monoclinic BaZnGa2Ge (C2, no. 5); r2SCAN; conventional cell volume 666.0 Å³; number of formula units Z 6
tetragonal BeGeS2Cl2 (I-42d, no. 122); r2SCAN; cell volume (Z = 16) 2325 Å³
orthorhombic Y5ScGa2O2 (Amm2, no. 38); PBEsol; conventional cell volume (20 atoms) 394.1 Å³; volume per atom 19.70 Å³
orthorhombic Ta3MoB4 (Pmm2, no. 25); r2SCAN; unit cell volume 87.92 Å³; number of atoms in the cell 8
cubic Ba2HoReO6 (Fm-3m, no. 225); r2SCAN; unit-cell volume (Z = 4) 584.0 Å³; volume per atom 14.60 Å³
orthorhombic YIn2Ga2As5 (Immm, no. 71); MACE-MPA-0 (machine-learned potential); unit cell volume (20 atoms) 443.9 Å³
MgLuAu2Zn2 (P-3m1); revTPSS; volume of the unit cell 102.4 Å³; number of formula units Z 1
orthorhombic TiTaSiGe (Pmm2, no. 25); PBEsol; cell volume V (8 atoms) 124.0 Å³
orthorhombic BaSi2O5 (barium disilicate) (Pmn21, no. 31); r2SCAN+rVV10; unit cell volume (Z = 2) 238.2 Å³; volume per atom 14.89 Å³
orthorhombic KBeAlAsP (Imm2, no. 44); r2SCAN+rVV10; unit-cell volume 207.4 Å³; number of atoms in the cell 10
rhombohedral Ba3Sb4O13 (R3m, no. 160); r2SCAN; unit cell volume (hexagonal axes) 902.4 Å³; number of formula units Z 3
rhombohedral Cu2RhBr6 (R-3, no. 148); rVV10; volume of the unit cell (hexagonal axes) 656.3 Å³; number of atoms in the cell 27
tetragonal VCr8 (I4/mmm, no. 139); r2SCAN; cell volume V (18 atoms) 207.0 Å³
Ag2CdGeS4 (I-42m); HSE06; cell volume (16 atoms) 372.1 Å³
orthorhombic Hf2Pd3PtAu2 (C222, no. 21); PBEsol; unit cell volume 259.3 Å³; number of formula units Z 2; volume per atom 16.20 Å³
orthorhombic TiSnO4 (Cmmm, no. 65); r2SCAN; unit cell volume (12 atoms) 135.0 Å³
Cs2HgSe (Fm-3m); PBEsol; cell volume V 604.9 Å³; number of atoms in the cell 16
trigonal WCrRu2N4 (P3m1, no. 156); PBEsol (remark: not the ground state); volume of the unit cell (8 atoms) 77.06 Å³
cubic caesium tin bromide (Pm-3m, no. 221); r2SCAN; volume of the conventional unit cell 197.1 Å³; number of formula units Z 1
trigonal Ga3PAs2 (P3m1, no. 156); PBE; unit cell volume (6 atoms) 136.4 Å³
tetragonal YWO4 (I41/a, no. 88); PBEsol; conventional cell volume (24 atoms) 292.1 Å³
trigonal ZrW2CrMo2N6 (P312, no. 149); MACE-MPA-0 (machine-learned potential); unit cell volume (Z = 1) 122.0 Å³; volume per atom 10.16 Å³
rhombohedral Pb3Cl3IBr2 (R3, no. 146); LDA; unit cell volume (hexagonal axes) 858.4 Å³; number of formula units Z 3; volume per atom 31.79 Å³
triclinic C12H44Cl12In2N6O4 (P-1, no. 2); r2SCAN+rVV10; volume of the conventional unit cell 861.6 Å³; number of atoms in the cell 80